Simulation summary

thallium erbium bismuth selenide Tl3ErBi2Se6 [C2/m]
functional: r2SCAN+rVV10
enthalpy of formation: -0.9 eV atom⁻¹

silver chromium manganese selenide AgCr4MnSe8 [F-43m]
functional: PBEsol
enthalpy of formation: -0.4 eV atom⁻¹

Ca3Zn [P4/mmm]
functional: SevenNet-l3i5 (machine-learned potential)
enthalpy of formation: -0.1 eV atom⁻¹

La5Ir3Al2 intermetallic [I2_13]
functional: r2SCAN
enthalpy of formation: -0.8 eV atom⁻¹